{"compound": "Co₄Pt₅", "space_group": "I4/mmm", "method": "GGA-PBEsol", "cell volume V [Å³]": 238.2, "number of formula units Z": 2}
{"compound": "ScCuZnGa", "space_group": "F-43m", "method": "r²SCAN", "cell volume V (16 atoms) [Å³]": 241.6}
{"compound": "Cs₂MnAs₂O₆", "space_group": "P2₁", "method": "r²SCAN+U", "cell volume V [Å³]": 461.3, "number of atoms in the cell": 22}
{"compound": "orthorhombic black P", "method": "DFT-LDA", "cell volume V (8 atoms) [Å³]": 140.1}